Computed values

With SCAN, we obtain for Cd2PbSSe2 (space group Cm) (constrained to the HgCd2SSe2 lattice) a hole conductivity effective mass (directional harmonic mean) of 0.893 m0.
With r2SCAN, we obtain for Hg4MgS8Zn3 (space group P3m1) a hole conductivity effective mass (directional harmonic mean) of 0.337 m0.
Calculations on Hf4ZrSSe9 (space group P3m1) with vdW-DF3-opt1 (remark: doubtful: the gap is so narrow that the bands may be inverted) yield a hole conductivity effective mass (directional harmonic mean) of 0.257 m0.
Calculations on CsVCl6 (space group F-43m) with LDA (remark: doubtful) yield a hole conductivity effective mass (directional harmonic mean) of 1.305 m0.
With optB88-vdW+U, we obtain for C5H12Cl2N4OZn (space group P-1) (under 1.5 GPa pressure) a hole conductivity effective mass (directional harmonic mean) of 4.239 m0.
With r2SCAN+D3(BJ), we obtain for C26H16Te2 (space group P2_1/c) a hole conductivity effective mass (directional harmonic mean) of 2.258 m0.
With r2SCAN+D3(BJ), we obtain for AgH4NO4W (space group I-4) (remark: doubtful) a hole conductivity effective mass (directional harmonic mean) of 5.800 m0.
Calculations on hexagonal LiO (space group P63/mmc) (-4.5% biaxial strain in the (10-10) plane, other dimensions held) with r2SCAN (remark: doubtful) yield a hole conductivity effective mass (directional harmonic mean) of 1.943 m0.
Calculations on MoSe6Te2W3 (space group Pmm2) with optB88-vdW (remark: doubtful) yield a hole conductivity effective mass (directional harmonic mean) of 0.629 m0.
With SCAN, we obtain for BeCd3S3Te (space group Amm2) a hole conductivity effective mass (directional harmonic mean) of 0.323 m0 and a median photon energy hν for optical transitions of 5.810 eV.
With r2SCAN, we obtain for BiCa2NbO6 (space group C2/m) a hole conductivity effective mass (directional harmonic mean) of 0.535 m0, a polycrystalline shear modulus in the Voigt-Reuss-Hill approximation of 55.06 GPa, a Young's modulus (Voigt–Reuss–Hill average) of 146.3 GPa, a polycrystalline Poisson's ratio ν (Hill average) of 0.329 and an isotropic aggregate VP of 6.162 km s⁻¹.
With LDA, we obtain for Cs2PbS4Zn2 (space group C2/m) (biaxial ε∥ = +0.8%, (001) plane) a hole conductivity effective mass (directional harmonic mean) of 1.177 m0.
With LDA, we obtain for high-pressure clinoenstatite (magnesium metasilicate) (remark: doubtful) a hole conductivity effective mass (directional harmonic mean) of 2.604 m0.
With SG4, we obtain for In3O4V (space group Imm2) a hole conductivity effective mass (directional harmonic mean) of 0.343 m0.
With PBEsol, we obtain for BrCu3I2 (space group Imm2) a hole conductivity effective mass (directional harmonic mean) of 0.424 m0, a polycrystalline shear modulus in the Voigt-Reuss-Hill approximation of 15.28 GPa, a Young's modulus (Voigt–Reuss–Hill average) of 41.62 GPa, a polycrystalline Poisson's ratio ν (Hill average) of 0.362 and an isotropic aggregate VP of 3.469 km s⁻¹.
Calculations on CdS3Se2Zn4 (space group I-4m2) with MGGAC yield a hole conductivity effective mass (directional harmonic mean) of 0.472 m0.
With TASK, we obtain for BLiS4Si (space group I-4) a hole conductivity effective mass (directional harmonic mean) of 0.665 m0.
Calculations on K2ZnS2 (space group Ibam) with PBEsol yield a hole conductivity effective mass (directional harmonic mean) of 1.307 m0.
With vdW-DF3-opt1, we obtain for C4H8N2O3 (space group P21) (at 3 GPa) a hole conductivity effective mass (directional harmonic mean) of 2.203 m0.
Calculations on Al2F8Hf (space group C2/m) (biaxial ε∥ = -2%, (010) plane) with GLLB-SC (remark: doubtful) yield a hole conductivity effective mass (directional harmonic mean) of 2.969 m0.
Calculations on AlSiS3 (space group P-31m) with rev-vdW-DF2 yield a hole conductivity effective mass (directional harmonic mean) of 1.215 m0.
Calculations on As2CRb2 (space group C2/m) with MVS (remark: doubtful) yield a hole conductivity effective mass (directional harmonic mean) of 1.604 m0.
Calculations on BiCs2I6In (space group R3) with mTASK yield a hole conductivity effective mass (directional harmonic mean) of 0.083 m0.
With PBEsol, we obtain for AsBr6Li2Rb (space group R-3) a hole conductivity effective mass (directional harmonic mean) of 2.140 m0, a polycrystalline shear modulus in the Voigt-Reuss-Hill approximation of 7.24 GPa, a Young's modulus (Voigt–Reuss–Hill average) of 18.42 GPa, a C11 of 31.63 GPa and a C12 of 9.40 GPa.
Calculations on MoNb2O8 (space group Cmm2) with MS-PBEl yield a hole conductivity effective mass (directional harmonic mean) of 2.300 m0.
With mTASK, we obtain for thorium(IV) phosphide (Th3P4) (space group R-3m) (remark: doubtful) a hole conductivity effective mass (directional harmonic mean) of 0.161 m0.
Calculations on C22H24S2 (space group P-1) with r2SCAN+rVV10 (remark: doubtful) yield a hole conductivity effective mass (directional harmonic mean) of 3.173 m0.
With r2SCAN, we obtain for SSe4TeZn6 (space group C222) a hole conductivity effective mass (directional harmonic mean) of 0.335 m0.
Calculations on LiNbIrTl (space group F-43m) with vdW-DF-C09 yield a hole conductivity effective mass (directional harmonic mean) of 0.267 m0, a polycrystalline shear modulus in the Voigt-Reuss-Hill approximation of 55.80 GPa, a Young's modulus (Voigt–Reuss–Hill average) of 150.6 GPa, a C11 of 214.5 GPa and a C12 of 142.2 GPa.
Calculations on Mg2CdZnSe4 (space group P-42m) with PBEsol+U yield a hole conductivity effective mass (directional harmonic mean) of 0.421 m0, a polycrystalline shear modulus in the Voigt-Reuss-Hill approximation of 17.35 GPa, a Young's modulus (Voigt–Reuss–Hill average) of 46.86 GPa, a C11 of 66.31 GPa and a C12 of 45.95 GPa.
With mBJ, we obtain for F2O6P2Zr (space group P-3m1) (remark: doubtful) a hole conductivity effective mass (directional harmonic mean) of 2.946 m0.
With PBEsol, we obtain for Ga2N4ScY (space group R3m) (constrained to the YScIn2N4 lattice) (remark: doubtful: a control may not isolate what it is meant to, or may not be quite as described) a hole conductivity effective mass (directional harmonic mean) of 0.624 m0.